r2SCAN predicts that V2MoMn intermetallic (Fm-3m) has a T_Curie of 1470 K, a magnetic transition temperature from mean-field theory (MFT) of 2120 K, a Curie–Weiss θ of -3160 K and a magnon bandwidth of 1060 meV.

r2SCAN with HSE06 band edges gives H in an interstitial position in Be2PN3 (Cmc21) (in the growth environment that most promotes this defect) a ΔEf(q = +1) with the Fermi energy at the VBM of -0.82 eV and a ΔEf(q = -1) with the Fermi energy at the VBM of 7.27 eV.

r2SCAN gives Pt2CoGa (I4/mmm) a DOS at EF of 0.25 per eV per atom.

vdW-DF2 predicts that a neutral N vacancy defect (next to 4 Ga) in Ga4AlN2As3 (R3m) (30-site supercell) has a N(E) within ~0.4 eV of EF of 0.195 states/eV per atom.

r2SCAN predicts that Rb2ThTeO6 (Fm-3m) has a Rb 4p orbital occupancy per atom of 5.9, a band center ε_4p − E_VBM of occupied Rb states of -8.60 eV, a Th 6d orbital occupancy per atom of 1.5, a band center ε_6d − E_VBM of occupied Th states of -2.90 eV, a Th 5f orbital occupancy per atom of 0.7 and a band center ε_5f − E_VBM of occupied Th states of -1.77 eV.

r2SCAN+rVV10 shifted to the HSE06 gap gives thallium strontium chloride (TlSrCl3) (Cmcm) a static refractive index n(0) of 1.83, an ion-clamped dielectric constant of 3.36, a 589 nm refractive index of 1.87, a Δn(λ → ∞) of 0.022, a double refraction for 589 nm light of 0.024 and a constringence of 30.

HSE06 gives lanthanum zinc cobalt oxide (La2ZnCoO6) (R-3) an ion-clamped dielectric constant of 6.09, a refraction index of 2.47, a birefringence of 0.026, a sub-bandgap reflectance of 0.179 and a clamped-ion polarisability of 17.4 Å³ per formula unit.

r2SCAN gives AgAu6In intermetallic (Amm2) (remark: metallic, and in good metals electrons carry most of the heat) a K/G of 7.55, a longitudinal sound velocity of 3.11 km/s, a transverse speed of sound of 1.04 km/s, a Debye sound velocity vD of 1.19 km/s, a θD of 135 K and a glass limit of κ_lat of 0.42 W/mK.

r2SCAN predicts that the (0001) surface of Cs2Zr(BO3)2 (R-3m) has a surface energy γ of 0.1 J m⁻².

r2SCAN gives Ba2Pd2Ag intermetallic (C2/c) a Bader partial charge averaged over Ba sites of 1.17 e, a Bader partial charge averaged over Pd sites of -0.89 e and a Bader partial charge averaged over Ag sites of -0.57 e.

r2SCAN+rVV10 predicts that Cs2Ag2Cd intermetallic (R-3m) has a magnetisation μ0M of 0.015 T and an electron spin polarisation at εF of 4 %.

r2SCAN+rVV10 predicts that C49H26 (P1) has an electron density-of-states effective mass of 6.3 m0, a conduction-band effective DOS at 300 K of 3.9e+20 cm⁻³, a splitting between the lowest and second-lowest conduction bands of 0.09 eV, a valence-band hole effective mass of 7.3 m0, a valence-band density-of-states effective mass of 8.1 m0 and an effective density of states in the valence band at 300 K of 5.8e+20 cm⁻³.

r2SCAN predicts that Er3Pt (Pnma) (remark: 4f moments left out) has a volume dependence of the magnetic moment, ∂ln m/∂ln V of 1.96 and a bulk modulus of 60.9 GPa.

r2SCAN predicts that barium rhodium germanide (BaRh2Ge2) (P21/c) has a shear modulus of 33 GPa and a Young modulus of 89 GPa.

r2SCAN predicts that the (01-13) surface of yttrium zirconium nitride (Y2ZrN3) (P-3m1) has a surface energy γ of 1.6 J m⁻².

r2SCAN+U gives Rb3UCl7 (Cm) an absolute local spin moment on U including SOC of 1.77 μ_B and a net spin moment μS from a spin-orbit calculation of 1.89 μB per formula unit.